DFT (r2SCAN) predicts that Pm₂YSi₂ [P4/mbm, no. 127] (remark: 4f moments left out; the magnetic order is undecided) has a magnetization M of 0.12 Bohr magnetons per atom.
r2SCAN+rVV10 with HSE06 band edges gives V_Se in CsYCdSe₃ [Cmcm, no. 63] (site 8f at 0 0.38 0.54) (remark: further charges may be stable) a number of unpaired spins in charge state +2 of 0.00, a number of unpaired spins in charge state +1 of 1 and a number of unpaired spins in charge state 0 of 0.00.
HISS predicts that Y3ScO6 [R-3] (+1% uniaxial strain along [11-20]) has a theoretical E_g of 7.02 eV.
r2SCAN+rVV10 gives Cs5As2Br2 [Cmce] a d_NN(As–As) of 2.40 Å, a nearest-neighbour Cs–Br distance of 3.56 Å and a nearest-neighbour Cs–As distance of 3.65 Å.
SOGGA11-X gives Ga_Ta in ferroelectric lithium tantalate [R3c, no. 161] (12.5% Ga) a theoretical electronic gap between occupied and empty levels of 3.319 eV, a total magnetization of the cell of 2 Bohr magnetons and a largest local spin magnetic moment μ_spin of 0.546 Bohr magnetons.
r2SCAN+rVV10 with HSE06 band edges predicts that HgCdO₂(100) (C2/m) on top of GaN(10-10) (P6₃mc) has a valence band offset ΔE_v (positive if lower in GaN) of 0.49 eV and a conduction band offset ΔE_c (positive if lower in GaN) of -0.86 eV.
r2SCAN+U predicts that Ni₁₅Ti₄O₂₄ [P-3m1, no. 164] has a linear pressure coefficient of E_g of -15.7 meV/GPa, a theoretical volume deformation potential of the band gap a_V of 3.05 eV, a theoretical a_V (lowest direct gap) of 2.72 eV, a relative change in magnetic moment per unit volumetric strain, (dM/M)/(dV/V) of 0.05 and a bulk modulus B of 194 GPa.
DFT (r2SCAN) gives BaRhAuP [P4/nmm, no. 129] a bare conduction-electron plasma energy E_p of 4.01 eV, an unscreened plasma energy (minimum over polarisation directions) of 1.89 eV, an energy of the lowest plasmon mode of 11.09 eV, a plasmonic FOM (−Re ε/Im ε) at 633 nm of 0.13, a percentage of solar radiation absorbed by an opaque slab of 48 % and a fraction of daylight transmitted by a 10-nm-thick film of 43 %.
hybrid DFT (HSE06) gives AgLaO₂ [R-3m, no. 166] a lowest optical phonon frequency at Γ (imaginary shown as negative) of 84.94 cm-1.
DFT (r2SCAN) predicts that Ti₃V₂Mo₃ [Immm, no. 71] has a R at λ = 450 nm of 53 %, a R at λ = 550 nm of 61 %, a R at λ = 633 nm of 59 % and a R at λ = 650 nm of 59 %.
DFT (r2SCAN) gives Ba2Ir2Al3 [C2/m] a formation enthalpy of -0.62 eV per atom.
DFT (r2SCAN) gives Rh₄NiPtAl₆ [I4/mmm, no. 139] (remark: without LO-TO splitting) a highest optical phonon frequency at Γ of 377 cm-1.
DFT (r2SCAN) gives Sc3Hf5As8 [R-3m] a Sc 3d projected DOS at the Fermi level (states/eV per Sc atom) of 0.47, a Hf 5d projected DOS at the Fermi level (states/eV per Hf atom) of 0.74, an As 4s projected DOS at the Fermi level (states/eV per As atom) of 0.008 and an As 4p projected DOS at the Fermi level (states/eV per As atom) of 0.10.
r2SCAN+SOC gives Na₄CoPd₃O₈ [C2/m, no. 12] a magnetocrystalline anisotropy coefficient of 0.27 MJ/m³, a MCA energy of 0.31 meV per magnetic atom and a spin magnetization of 0.06 T.
DFT (PBEsol) predicts that Ag₂HgGeSSe₃ [Cm, no. 8] (-0.5% biaxial strain in the (001) plane) has a lowest optical phonon frequency at Γ (imaginary shown as negative) of 20.00 cm-1.
DFT (r2SCAN) predicts that AgCd₂GaO₄ [I-42m, no. 121] (at 300 K) has a cubic-to-harmonic force ratio in percent at classical thermal displacements of 23, a 100 × τ_4ph⁻¹/τ_total⁻¹ for heat-carrying modes of 38 and a percentage of κ_lat carried by phonon coherences of 17.
HISS gives Mo₂AuC [P6₃/mmc, no. 194] (on the lattice of Nb2AuC) a near-Fermi-level density of states (DOS, window half-width ≈ 0.2 eV) of 0.490 states/eV per atom.
DFT (r2SCAN) predicts that Pt₇Ge [Fm-3m, no. 225] has a 5d-projected electron count per Pt site in the occupied bands of 9.0, a centre of gravity of the occupied Pt 5d states with respect to the Fermi energy of -3.48 eV, a 4s-projected electron count per Ge site in the occupied bands of 1.6, a centre of gravity of the occupied Ge 4s states with respect to the Fermi energy of -8.73 eV, a 4p-projected electron count per Ge site in the occupied bands of 2.5 and a centre of gravity of the occupied Ge 4p states with respect to the Fermi energy of -5.54 eV.
r2SCAN+rVV10 gives CsCdCmTe₃ [Cmcm, no. 63] a mean atoms-in-molecules (AIM) basin volume for Cs of 39.5 Å^3, a mean atoms-in-molecules (AIM) basin volume for Cd of 22.3 Å^3, a mean Bader volume per curium atom of 22.1 Å^3 and a mean atoms-in-molecules (AIM) basin volume for Te of 47.4 Å^3.
r2SCAN+rVV10 gives CdSn₂As₂ [I4₁/amd, no. 141] a magnetization M of 0.00 Bohr magnetons per atom.
hybrid DFT (HSE06) predicts that HgZn₂CdSSe₃ [Cm, no. 8] has a theoretical min. direct gap of 1.310 eV.
DFT (r2SCAN) predicts that Ca₂TiReO₆ [P2₁/c, no. 14] has a formation enthalpy of -2.88 eV per atom.
DFT (r2SCAN) gives NiGe₂ (nickel digermanide) [Pnnm, no. 58] an electrical resistivity at 300 K of 15.7 uOhm cm.
r2SCAN+rVV10 gives Tl2AgPaS4 [P2/m] an E_above_hull of 0.0 meV/atom, an atomisation energy per atom of 4.37 eV per atom, a crystallographic density D_x of 7.38 g/cm³ and an energy of formation including the spin-orbit interaction of -0.956 eV per atom.